First-principles data

Crystal	Space group	Method	Remark	Result	measured
Cs2IF7	C2/c, #15	r2SCAN	-	E_hull 0.0 meV per atom; energy of cohesion 3.13 eV/atom; crystal density 4.54 g/cm3; formation energy per atom including spin-orbit coupling -2.243 eV/atom	-
KAu3SeS	P3m1, #156	r2SCAN+rVV10	-	E_hull 42 meV per atom; energy of cohesion 3.44 eV/atom; crystal density 7.84 g/cm3; formation energy per atom including spin-orbit coupling -0.403 eV/atom	-
Tl2MgMnO6	R3, #146	r2SCAN	-	E_hull 33 meV per atom; energy of cohesion 4.20 eV/atom; crystal density 8.60 g/cm3; formation energy per atom including spin-orbit coupling -1.568 eV/atom	-
K2BaCu(NO2)6	Fmmm	r2SCAN+U	-	E_hull 156 meV per atom; crystal density 2.90 g/cm3	density 2.871 g/cm³ (orthorhombic, single crystal, measured density)
ErAgW2O8	C2/m, #12	r2SCAN	4f levels left out	E_hull 0.0 meV per atom; crystal density 8.54 g/cm3; formation energy per atom including spin-orbit coupling -2.464 eV/atom	-
NH4AsO2	P21/c, #14	r2SCAN+rVV10	-	E_hull 0.0 meV per atom; energy of cohesion 3.70 eV/atom; crystal density 2.81 g/cm3	-
Sr2EuI6	C2/m, #12	r2SCAN+rVV10	-	E_hull 14 meV per atom; energy of cohesion 3.57 eV/atom; crystal density 4.48 g/cm3; formation energy per atom including spin-orbit coupling -1.881 eV/atom	-
Ca3Cu2Ni(PO4)4	P21	r2SCAN+U	-	E_hull 0.0 meV per atom; crystal density 3.57 g/cm3	-
RaLu2F8	C2/m, #12	r2SCAN	-	E_hull 0.0 meV per atom; energy of cohesion 5.91 eV/atom; crystal density 7.90 g/cm3; formation energy per atom including spin-orbit coupling -4.345 eV/atom	-
Li3Ti2V2O8	C2/m, #12	r2SCAN+U	-	E_hull 62 meV per atom; crystal density 3.95 g/cm3	-
Ta3SeIBr6	P3m1, #156	r2SCAN+rVV10	-	E_hull 2 meV per atom; energy of cohesion 4.45 eV/atom; crystal density 7.02 g/cm3; formation energy per atom including spin-orbit coupling -0.982 eV/atom	-
Cu2U3O8(CO3)2(OH)2·4H2O	P-1, #2	r2SCAN+rVV10	-	E_hull 4 meV per atom; energy of cohesion 5.11 eV/atom; crystal density 4.84 g/cm3; formation energy per atom including spin-orbit coupling -1.826 eV/atom	density 4.71 g/cm³ (roubaultite, calculated from unit cell, X-ray)
C11H11N5O7	Cc, #9	r2SCAN+rVV10	-	E_hull 474 meV per atom; energy of cohesion 4.72 eV/atom; crystal density 1.69 g/cm3	-
GaNbO4	C2/m	r2SCAN	-	E_hull 0.0 meV per atom; energy of cohesion 6.00 eV/atom; crystal density 5.04 g/cm3	-
Cs2HfI4Br2	C2/m	r2SCAN+rVV10	-	E_hull 27 meV per atom; energy of cohesion 3.48 eV/atom; crystal density 5.10 g/cm3; formation energy per atom including spin-orbit coupling -1.576 eV/atom	-
Fe(HF2)F2	C2/c, #15	r2SCAN+U+rVV10	-	E_hull 76 meV per atom; crystal density 3.47 g/cm3	-